[r2SCAN+rVV10] K2Li2NpTe4 (#12): volume of the unit cell (18 atoms) = 569.5 Å³
[r2SCAN meta-GGA] Fr2KPdF6 (#139): cell volume (20 atoms) = 393.8 Å³
[DFT-LDA] PbZnS2 (#160): unit-cell volume (hexagonal axes) = 296.4 Å³, number of formula units Z = 3, volume per atom = 24.70 Å³
[r2SCAN+D4] Ti2NbSbTe5 (#8): conventional cell volume (Z = 2) = 482.9 Å³, volume per atom = 26.83 Å³
[r2SCAN meta-GGA] UOS (#129): unit cell volume = 99.78 Å³, number of atoms in the cell = 6, volume per atom = 16.63 Å³
[SevenNet-0 (machine-learned potential)] Sr2HfNbO6 (#123): volume of the unit cell = 139.7 Å³, number of atoms in the cell = 10
[SevenNet-0 (machine-learned potential)] MgCdGe (#119) (remark: doubtful: it relaxed to a cell whose proportions differ from the given one's by over 8%): unit cell volume = 141.8 Å³, number of formula units Z = 2
[SevenNet-l3i5 (machine-learned potential)] Tl2FeGeTe4 (I-42m): conventional cell volume = 512.1 Å³, number of formula units Z = 2
[rev-vdW-DF2] HfSeS4 (#10): unit cell volume = 130.6 Å³, number of formula units Z = 1
[optB86b-vdW] MoSeS (#164): unit cell volume (Z = 2) = 115.3 Å³
[DFT (PBEsol)] GaAlNSb (#25): cell volume (Z = 1) = 72.97 Å³, volume per atom = 18.24 Å³
[r2SCAN meta-GGA] Ac2BeO4 (P21/c): volume of the conventional unit cell (28 atoms) = 384.4 Å³, volume per atom = 13.73 Å³
[GFN1-xTB (tight binding)] InN (R3m): unit-cell volume (hexagonal axes, 30 atoms) = 522.5 Å³, volume per atom = 17.42 Å³
[GFN1-xTB (tight binding)] PtS (P42/mmc) (remark: doubtful: it relaxed to a cell whose proportions differ from the given one's by over 8%): volume of the unit cell = 74.55 Å³, number of atoms in the cell = 4
[r2SCAN meta-GGA] MnPd6Cu (P4/mmm): unit cell volume (Z = 1) = 116.1 Å³
[r2SCAN+rVV10] MgSbF5 (P21/c): volume of the unit cell (Z = 4) = 374.9 Å³
[TM] BeZn2SeTe2 (#156): cell volume V (6 atoms) = 144.1 Å³, volume per atom = 24.02 Å³
[SevenNet-l3i5 (machine-learned potential)] filled skutterudite NaFe4Sb12: unit cell volume (Z = 2) = 780.2 Å³
[r2SCAN meta-GGA] ordered Sn0.125Ge0.75Si0.125 (#160): unit cell volume (hexagonal axes, 24 atoms) = 575.3 Å³, volume per atom = 23.97 Å³
[HSE06 hybrid DFT] Ag2AlGaSe4 (Pc): unit cell volume = 400.8 Å³, number of atoms in the cell = 16
[PET-OMAD-S+D3(BJ) (machine-learned potential)] MgCdZn4Se4STe (P1): unit cell volume = 281.1 Å³, number of formula units Z = 1
[PET-OMAD-S+D3(BJ) (machine-learned potential)] β-InSe: unit cell volume (8 atoms) = 220.0 Å³, volume per atom = 27.50 Å³
[r2SCAN+D3(BJ)] CuClI (#2): volume of the conventional unit cell = 154.3 Å³, number of formula units Z = 2
[PBE+U] Cs2KNi2F9 (P63/mmc): unit cell volume (Z = 2) = 498.7 Å³, volume per atom = 17.81 Å³